DFT results

[GGA-PBEsol] Al₅Mo₃Ni₃Ti in Cmm2, orthorhombic: unit cell volume = 323.9 Å³, number of formula units Z = 2
[r²SCAN] Ge₃Pt₄SiTa₄ in Pm, monoclinic: unit cell volume = 189.1 Å³, number of formula units Z = 1, volume per atom = 15.76 Å³